crystal & space group & method & r2SCAN gap with the coupling [eV] \\
\hline
tetragonal ordered CaMgGe0.5Si0.5 & P4mm & r²SCAN + spin-orbit coupling & 0.25 \\